DFT results

formula  symmetry  functional  result
Ce2Pt2Pb  P4/mbm  DFT (r2SCAN)  EFG tensor eigenvalue V_zz for Pb 7.43 ×10²¹ V/m²
CoPt9Sn2  P4/mmm  DFT (r2SCAN)  EFG tensor eigenvalue V_zz for Co -3.53 ×10²¹ V/m²; EFG asymmetry parameter η at the Co site 0.00; magnitude of C_Q(Co) 35.8 MHz; highest-frequency Co NQR line 7.67 MHz; EFG tensor eigenvalue V_zz for Sn 1.36 ×10²¹ V/m²; EFG asymmetry parameter η at the Sn site 0.00
Li3VCl6  C2, #5  r2SCAN+U  EFG tensor eigenvalue V_zz for V 7.52 ×10²¹ V/m²; EFG asymmetry parameter η at the V site 0.49; magnitude of C_Q(V) 9.46 MHz; highest-frequency V NQR line 1.98 MHz
Rh2PtSb  P4/mmm  DFT (r2SCAN)  EFG tensor eigenvalue V_zz for Rh -7.26 ×10²¹ V/m²; EFG asymmetry parameter η at the Rh site 0.05; EFG tensor eigenvalue V_zz for Sb -6.84 ×10²¹ V/m²; EFG asymmetry parameter η at the Sb site 0.00; magnitude of C_Q(Sb) 89.8 MHz; highest-frequency Sb NQR line 27.0 MHz
Y2ZrGe2  P4/mbm  DFT (r2SCAN)  EFG tensor eigenvalue V_zz for Y -0.66 ×10²¹ V/m²; EFG asymmetry parameter η at the Y site 0.13; EFG tensor eigenvalue V_zz for Zr 4.48 ×10²¹ V/m²; EFG asymmetry parameter η at the Zr site 0.00; magnitude of C_Q(Zr) 19.1 MHz; highest-frequency Zr NQR line 5.72 MHz
Zr2NiSi3  Fmmm, #69  DFT (r2SCAN)  EFG tensor eigenvalue V_zz for Ni -4.72 ×10²¹ V/m²; EFG asymmetry parameter η at the Ni site 0.07; magnitude of C_Q(Ni) 18.5 MHz; highest-frequency Ni NQR line 9.25 MHz
Mg2Zr2Ir3  R-3m, #166  DFT (r2SCAN)  EFG tensor eigenvalue V_zz for Mg -1.59 ×10²¹ V/m²; EFG asymmetry parameter η at the Mg site 0.00; magnitude of C_Q(Mg) 7.64 MHz; highest-frequency Mg NQR line 2.29 MHz; EFG tensor eigenvalue V_zz for Zr 8.86 ×10²¹ V/m²; EFG asymmetry parameter η at the Zr site 0.00
HfRh6SiP3  P-6, #174  DFT (r2SCAN)  EFG tensor eigenvalue V_zz for P 4.74 ×10²¹ V/m²; EFG asymmetry parameter η at the P site 0.65
FeMoSbO6  P4_2nm, #102  r2SCAN+U  EFG tensor eigenvalue V_zz for Fe 15.5 ×10²¹ V/m²; EFG asymmetry parameter η at the Fe site 0.11; EFG tensor eigenvalue V_zz for Mo -7.15 ×10²¹ V/m²; EFG asymmetry parameter η at the Mo site 0.75; magnitude of C_Q(Mo) 3.80 MHz; highest-frequency Mo NQR line 1.05 MHz
K2TeBr6  P4/mnc  r2SCAN+rVV10  EFG tensor eigenvalue V_zz for K 1.23 ×10²¹ V/m²; EFG asymmetry parameter η at the K site 0.51; magnitude of C_Q(K) 1.80 MHz; highest-frequency K NQR line 0.937 MHz; EFG tensor eigenvalue V_zz for Te 2.21 ×10²¹ V/m²; EFG asymmetry parameter η at the Te site 0.00
CsKEu2Bi2  P4mm, #99  r2SCAN+rVV10  EFG tensor eigenvalue V_zz for Cs 1.57 ×10²¹ V/m²; EFG asymmetry parameter η at the Cs site 0.00; magnitude of C_Q(Cs) 0.130 MHz; highest-frequency Cs NQR line 0.028 MHz; EFG tensor eigenvalue V_zz for K -0.38 ×10²¹ V/m²; EFG asymmetry parameter η at the K site 0.00
Ti2V3W2  R-3m  DFT (r2SCAN)  EFG tensor eigenvalue V_zz for Ti 0.71 ×10²¹ V/m²; EFG asymmetry parameter η at the Ti site 0.00; magnitude of C_Q(Ti) 4.25 MHz; highest-frequency Ti NQR line 0.912 MHz; EFG tensor eigenvalue V_zz for W -2.34 ×10²¹ V/m²; EFG asymmetry parameter η at the W site 0.00
La2Ni5Ga3  Ibam, #72  DFT (r2SCAN)  EFG tensor eigenvalue V_zz for La 1.08 ×10²¹ V/m²; EFG asymmetry parameter η at the La site 0.78; magnitude of C_Q(La) 5.39 MHz; highest-frequency La NQR line 1.08 MHz
CuSbTe2  Pnma, #62  r2SCAN+rVV10  EFG tensor eigenvalue V_zz for Cu -0.35 ×10²¹ V/m²; EFG asymmetry parameter η at the Cu site 0.65; magnitude of C_Q(Cu) 1.85 MHz; highest-frequency Cu NQR line 0.990 MHz; EFG tensor eigenvalue V_zz for Sb -16.2 ×10²¹ V/m²; EFG asymmetry parameter η at the Sb site 0.15
Ba3In2Si2  Immm, #71  DFT (r2SCAN)  EFG tensor eigenvalue V_zz for In 3.49 ×10²¹ V/m²; EFG asymmetry parameter η at the In site 0.31; magnitude of C_Q(In) 65.1 MHz; highest-frequency In NQR line 10.8 MHz; EFG tensor eigenvalue V_zz for Si -1.75 ×10²¹ V/m²; EFG asymmetry parameter η at the Si site 0.88
Na2BaNpCl8  P2/m  r2SCAN+U  EFG tensor eigenvalue V_zz for Na 0.42 ×10²¹ V/m²; EFG asymmetry parameter η at the Na site 0.76; magnitude of C_Q(Na) 1.05 MHz; highest-frequency Na NQR line 0.573 MHz; EFG tensor eigenvalue V_zz for Ba -15.0 ×10²¹ V/m²; EFG asymmetry parameter η at the Ba site 0.72
BaTe5  Cmmm, #65  r2SCAN+rVV10  EFG tensor eigenvalue V_zz for Ba 6.83 ×10²¹ V/m²; EFG asymmetry parameter η at the Ba site 0.96; magnitude of C_Q(Ba) 39.0 MHz; highest-frequency Ba NQR line 22.3 MHz
D019 Fe3Ga  -  DFT (r2SCAN)  EFG tensor eigenvalue V_zz for Fe 2.90 ×10²¹ V/m²; EFG asymmetry parameter η at the Fe site 0.13; EFG tensor eigenvalue V_zz for Ga 0.17 ×10²¹ V/m²; EFG asymmetry parameter η at the Ga site 0.00; magnitude of C_Q(Ga) 0.699 MHz; highest-frequency Ga NQR line 0.349 MHz
Sb3SeCl7  Cm, #8  r2SCAN+rVV10  EFG tensor eigenvalue V_zz for Se 9.90 ×10²¹ V/m²; EFG asymmetry parameter η at the Se site 0.46
NbSe2Cl2  P-1, #2  r2SCAN+rVV10  EFG tensor eigenvalue V_zz for Nb 6.98 ×10²¹ V/m²; EFG asymmetry parameter η at the Nb site 0.43; magnitude of C_Q(Nb) 54.0 MHz; highest-frequency Nb NQR line 8.86 MHz
Hf4GeAs7  Pm, #6  DFT (r2SCAN)  EFG tensor eigenvalue V_zz for Ge -20.4 ×10²¹ V/m²; EFG asymmetry parameter η at the Ge site 0.02; magnitude of C_Q(Ge) 96.6 MHz; highest-frequency Ge NQR line 16.1 MHz
Cs2TlLaF6  P2_1/c, #14  DFT (r2SCAN)  EFG tensor eigenvalue V_zz for Cs -4.46 ×10²¹ V/m²; EFG asymmetry parameter η at the Cs site 0.37; magnitude of C_Q(Cs) 0.370 MHz; highest-frequency Cs NQR line 0.078 MHz; EFG tensor eigenvalue V_zz for Tl -2.16 ×10²¹ V/m²; EFG asymmetry parameter η at the Tl site 0.79
PtIrTe6  R-3, #148  r2SCAN+rVV10  EFG tensor eigenvalue V_zz for Te -18.9 ×10²¹ V/m²; EFG asymmetry parameter η at the Te site 0.43
Ba3InP  C2/m, #12  r2SCAN+rVV10  EFG tensor eigenvalue V_zz for In 5.26 ×10²¹ V/m²; EFG asymmetry parameter η at the In site 0.29; magnitude of C_Q(In) 98.1 MHz; highest-frequency In NQR line 16.2 MHz; EFG tensor eigenvalue V_zz for P -0.84 ×10²¹ V/m²; EFG asymmetry parameter η at the P site 0.60